DFT results

HSE06 run on monoclinic Mn3IrRhSe8 [Cm, no. 8] (remark: not the ground state) finished: net magnetic moment = 11.00 μB per formula unit
PBEsol run on orthorhombic RuCoRh [Pmm2, no. 25] (remark: another spin order may be lower) finished: net magnetic moment = 1.23 μB per formula unit